Within DFT (PBEsol), K₂PdBr₃Cl [Amm2, no. 38] is found to have a unit cell volume (Z = 2) of 446.0 Å³.

PdPt3Se3Te [Pm] was studied in DFT (PBEsol), where its unit cell volume (Z = 1) equals 179.8 Å³ and its volume per atom equals 22.47 Å³.

Within r2SCAN+rVV10, RbCrP2Se7 [C2] is found to have a unit cell volume of 606.3 Å³ and a number of formula units Z of 2.

Within DFT (PBEsol), Ni₃₁Ge₆Si₆ [P321, no. 150] is found to have a unit cell volume (43 atoms) of 470.4 Å³.

Within r2SCAN meta-GGA, BaCaNb₂O₆ [P4/mmm, no. 123] is found to have a unit cell volume of 132.7 Å³ and a number of atoms in the cell of 10.

Within CHGNet 0.3.0 (machine-learned potential), InAl3N4 [R3m] is found to have a unit cell volume (hexagonal axes) of 286.3 Å³ and a number of formula units Z of 3.

Within DFT (PBEsol), α-PbO2-type tin dioxide is found to have a unit cell volume of 143.2 Å³, a number of atoms in the cell of 12 and a volume per atom of 11.93 Å³.

C₈H₈Cu₂N₈ [P2₁/c, no. 14] was studied in r2SCAN+rVV10, where its unit cell volume (52 atoms) equals 559.0 Å³ and its volume per atom equals 10.75 Å³.

In3Ga3Sb2P4 [Cm] was studied in CHGNet 0.3.0+D3(BJ) (machine-learned potential), where its unit cell volume equals 591.3 Å³ and its number of atoms in the cell equals 24.

Within r2SCAN meta-GGA, TiTaMo₆ [Amm2, no. 38] is found to have a unit cell volume (16 atoms) of 253.8 Å³ and a volume per atom of 15.86 Å³.

CsRbRe2O8 [I-4] was studied in r2SCAN meta-GGA, where its unit cell volume equals 483.1 Å³ and its number of atoms in the cell equals 24.

Ti₆SiC₂ [P6̄, no. 174] was studied in r2SCAN meta-GGA, where its unit cell volume (9 atoms) equals 115.8 Å³.

Cs2WO4 [Pnma] was studied in r2SCAN meta-GGA, where its unit cell volume (28 atoms) equals 657.4 Å³.

Within r2SCAN meta-GGA, NiAl [R-3m] is found to have a unit cell volume (hexagonal axes, 6 atoms) of 73.13 Å³ and a volume per atom of 12.19 Å³.

Within DFT (PBE), PuZr₂Si₂Sb₂ [I4/mmm, no. 139] is found to have a unit cell volume of 306.0 Å³, a number of atoms in the cell of 14 and a volume per atom of 21.86 Å³.

Within r2SCAN meta-GGA, FeCo3B2 [Fmm2] is found to have a unit cell volume of 209.7 Å³, a number of formula units Z of 4 and a volume per atom of 8.738 Å³.

Within N12-SX, Li3AcSb2 [P-3m1] is found to have a unit cell volume (Z = 1) of 143.4 Å³ and a volume per atom of 23.89 Å³.

Within r2SCAN meta-GGA, Re₂BeSi₃ [I4/mmm, no. 139] is found to have a unit cell volume (24 atoms) of 295.0 Å³.

Within r2SCAN meta-GGA, Pt₅Zn₂Al [Pbam, no. 55] is found to have a unit cell volume of 232.1 Å³ and a number of atoms in the cell of 16.

Within r2SCAN meta-GGA, Pt₂Cu₅Ga [Pbam, no. 55] is found to have a unit cell volume (16 atoms) of 204.5 Å³ and a volume per atom of 12.78 Å³.

Ca₃Pd [Pnma, no. 62] was studied in r2SCAN meta-GGA, where its unit cell volume (16 atoms) equals 503.7 Å³ and its volume per atom equals 31.48 Å³.

Within r2SCAN+D3, Ca(OH)Cl·H₂O [Cm, no. 8] is found to have a unit cell volume (Z = 2) of 175.0 Å³ and a volume per atom of 12.50 Å³.

V₄CN₃ [Pmm2, no. 25] was studied in MACE-MPA-0 (machine-learned potential), where its unit cell volume (8 atoms) equals 71.51 Å³.

Within DFT (PBEsol), AuHg2GaTe4 [I-42m] is found to have a unit cell volume (Z = 2) of 510.5 Å³.